Computed values

When PdSn:Ni,Bi (5 Ni_Pd per 12 Pd sites, 6 Bi_Sn per 12 Sn sites) is calculated with r2SCAN (remark: it fails the test of stability), the volume change vs. the unreacted elements is -11.7 %, the heat of formation is -0.285 eV/atom and the E_hull (compound itself excluded from the hull) is 0.046 eV/atom.